Calculations on SnTi2O [Cmmm] with PBEsol yield a cell volume V (8 atoms) of 122.6 Å³.

With r²SCAN+rVV10, we obtain for KMgInBr6 [#163] a unit cell volume of 579.8 Å³, a number of formula units Z of 2 and a volume per atom of 32.21 Å³.

Calculations on KBaAs [#194] with PBEsol yield a conventional cell volume (6 atoms) of 193.2 Å³ and a volume per atom of 32.20 Å³.

With rev-vdW-DF2, we obtain for SrScGa [#129] a cell volume of 170.9 Å³ and a number of atoms in the cell of 6.

Calculations on HfZrTaCu [I4/mmm] with HISS yield a volume of the unit cell of 304.1 Å³ and a number of formula units Z of 4.

With HSE06, we obtain for Cu2PdZn4 [#139] a volume of the unit cell (Z = 2) of 209.8 Å³ and a volume per atom of 14.98 Å³.

With HSE06+D3, we obtain for AuPS2 [#8] a unit cell volume of 176.3 Å³, a number of formula units Z of 2 and a volume per atom of 22.04 Å³.

Calculations on Li3AsSe3S [#8] with PBEsol yield a unit cell volume (Z = 2) of 358.3 Å³ and a volume per atom of 22.40 Å³.

With r²SCAN, we obtain for Ti4H5 [#141] a unit-cell volume (36 atoms) of 323.6 Å³.

Calculations on germanium diphosphide (GeP2) [#113] with r²SCAN+rVV10 yield a cell volume V (Z = 2) of 124.4 Å³ and a volume per atom of 20.73 Å³.

With Tersoff (force field), we obtain for ordered Si0.5Ge0.5 [#166] a volume of the unit cell (hexagonal axes) of 255.4 Å³ and a number of atoms in the cell of 12.

Calculations on C15H16O4 [#4] with r²SCAN+rVV10 yield a volume of the conventional unit cell (Z = 2) of 630.7 Å³.

With HSE06, we obtain for NbCo2Al3 [#123] a volume of the unit cell of 77.12 Å³ and a number of formula units Z of 1.

Calculations on ordered Sr0.5Ca0.5F2 [#141] with PBEsol yield a unit cell volume (24 atoms) of 349.8 Å³ and a volume per atom of 14.57 Å³.

Calculations on YGaGe [#194] with r²SCAN yield a cell volume of 123.1 Å³ and a number of atoms in the cell of 6.

Calculations on Mg2IrCuN2 [#47] with HSE06 yield a volume of the unit cell (6 atoms) of 81.25 Å³.

Calculations on CoNiSnSi [#99] with AM05 yield a cell volume of 53.81 Å³ and a number of formula units Z of 1.

With HSE06+D3, we obtain for Pd2PtNiS8 [C2/m] a volume of the unit cell of 456.3 Å³, a number of formula units Z of 2 and a volume per atom of 19.01 Å³.

With LDA+U, we obtain for C14H20AuF12N2O2 [P2/c] a unit-cell volume (Z = 2) of 868.4 Å³.

With PBEsol, we obtain for VCo5Ga6 [#71] a unit cell volume (Z = 2) of 289.4 Å³ and a volume per atom of 12.06 Å³.

With r²SCAN, we obtain for CaEu2Ag2 [P4/mbm] a unit cell volume (Z = 2) of 304.2 Å³.

With HSE06, we obtain for calcium fluorotitanate (CaTiF6) [#225] a volume of the unit cell (Z = 4) of 564.0 Å³.

Calculations on Zr4C2AsSe [P-6m2] with r²SCAN+SOC yield a conventional cell volume of 131.9 Å³, a number of formula units Z of 1 and a volume per atom of 16.49 Å³.

Calculations on HfNbF6 [#225] with LDA (remark: doubtful: a missing or small moment may come from starting with too little spin, or none) yield a volume of the conventional unit cell (Z = 4) of 543.0 Å³.